Calculated properties

At the r2SCAN meta-GGA level, ZrIn2Ga [I4/mmm] (remark: metallic, and in good metals electrons carry most of the heat) shows an electronic contribution to the thermal conductivity at 300 K (Wiedemann–Franz law) of 64 W m-1 K-1, a Pugh ratio (K/G) of 1.48, a longitudinal speed of sound of 4.75 km s⁻¹, a shear sound velocity of 2.83 km s⁻¹, an average sound velocity of 3.13 km s⁻¹, a Debye temperature of 340 K and a minimum phonon thermal conductivity of 0.77 W m-1 K-1.